Simulation summary

r²SCAN+U run on Sr2WMoO6 (space group P21/c, no. 14) finished: cell volume = 259.8 Å³, number of atoms in the cell = 20
PBEsol run on Sr2Ag2TiSe5 (space group C2/m, no. 12) finished: cell volume (Z = 2) = 467.3 Å³
r²SCAN+U run on CuRu3O8 (space group Cmmm, no. 65) finished: conventional cell volume (24 atoms) = 249.6 Å³
PBEsol run on MoCo (space group Pmma) finished: unit cell volume = 49.87 Å³, number of formula units Z = 2
r²SCAN+rVV10 run on TiNbSe2Te2 (space group P3m1, no. 156) finished: volume of the conventional unit cell (Z = 1) = 147.7 Å³, volume per atom = 24.62 Å³
r2SCAN run on ZnCuAl4O8 (space group F-43m, no. 216) finished: conventional cell volume (56 atoms) = 527.1 Å³, volume per atom = 9.413 Å³
EAM (force field) run on MoAl (space group Fd-3m) finished: conventional cell volume = 273.5 Å³, number of atoms in the cell = 16, volume per atom = 17.09 Å³
PBEsol run on BeGeCTe (space group I212121, no. 24) finished: conventional cell volume (Z = 4) = 265.5 Å³
PBE run on Mg2SnSiAs4 (space group C2, no. 5) finished: unit cell volume = 839.7 Å³, number of formula units Z = 4, volume per atom = 26.24 Å³
MACE-MPA-0 (machine-learned potential) run on BaMgPtO3 (space group C2/m, no. 12) finished: volume of the conventional unit cell (Z = 4) = 370.6 Å³
HSE06 run on BaAu3Ag2 (space group P6/mmm, no. 191) finished: cell volume = 134.9 Å³, number of atoms in the cell = 6, volume per atom = 22.48 Å³
PET-MAD-S 1.6+D3(BJ) (machine-learned potential) run on YScAlN3 (space group P3m1, no. 156) finished: cell volume = 67.36 Å³, number of atoms in the cell = 6
r2SCAN run on La4S2TeSeH4 (space group C2/m) finished: conventional cell volume = 474.4 Å³, number of formula units Z = 2
r2SCAN run on Ge13Si3 (space group R3m, no. 160) finished: unit cell volume (hexagonal axes) = 1068 Å³, number of formula units Z = 3, volume per atom = 22.26 Å³
r2SCAN run on Ti5Se4 (space group I4/m, no. 87) finished: volume of the unit cell = 327.5 Å³, number of atoms in the cell = 18, volume per atom = 18.20 Å³
PBE run on CdInGaO4 (space group Imma) finished: volume of the conventional unit cell = 367.2 Å³, number of atoms in the cell = 28
MACE-MPA-0 (machine-learned potential) run on CsGeI3 (space group R3m) finished: volume of the conventional unit cell (hexagonal axes) = 691.1 Å³, number of formula units Z = 3, volume per atom = 46.07 Å³
PBEsol run on Rb4I3BrF4 (space group Amm2, no. 38) finished: volume of the conventional unit cell = 692.0 Å³, number of formula units Z = 2
r2SCAN run on rhombohedral LaAlO3 finished: volume of the unit cell (hexagonal axes) = 326.4 Å³, number of formula units Z = 6
r2SCAN run on Nb4W (space group P-1, no. 2) finished: conventional cell volume = 87.55 Å³, number of atoms in the cell = 5
SevenNet-l3i5 (machine-learned potential) run on 3R-GaAgO2 finished: conventional cell volume (hexagonal axes, 12 atoms) = 150.6 Å³
PBEsol run on Na2Mg2CTe (space group Pmm2, no. 25) finished: conventional cell volume (6 atoms) = 144.0 Å³, volume per atom = 23.99 Å³
r²SCAN+rVV10 run on Sn3Se5 (space group C2/m) finished: cell volume V = 4282 Å³, number of formula units Z = 20
PBEsol run on LaPtP (space group P-6m2) finished: unit cell volume = 61.64 Å³, number of atoms in the cell = 3
r²SCAN+D3(BJ) run on zinc-blende BSb finished: volume of the unit cell = 141.8 Å³, number of formula units Z = 4, volume per atom = 17.73 Å³
r²SCAN+rVV10 run on Si2Te3 (space group R-3m, no. 166) finished: unit-cell volume (hexagonal axes, Z = 3) = 391.9 Å³, volume per atom = 26.12 Å³
OFR2 run on L12 ThRh3 finished: volume of the unit cell = 67.92 Å³, number of formula units Z = 1
r2SCAN run on Ca3ZrO5 (space group Cmc21, no. 36) finished: cell volume = 1947 Å³, number of formula units Z = 16, volume per atom = 13.52 Å³
r²SCAN+rVV10 run on Sn2SiO6 (space group P21, no. 4) finished: unit-cell volume (Z = 4) = 419.8 Å³, volume per atom = 11.66 Å³
r2SCAN run on Li3Be2V2F13 (space group P312, no. 149) finished: unit cell volume (20 atoms) = 239.2 Å³
r2SCAN run on Hf2In5 (space group P4/mbm, no. 127) finished: volume of the unit cell = 325.1 Å³, number of formula units Z = 2, volume per atom = 23.22 Å³
r2SCAN run on Ti2Nb3W5Si8N22 (space group P-6m2, no. 187) finished: volume of the conventional unit cell (40 atoms) = 416.4 Å³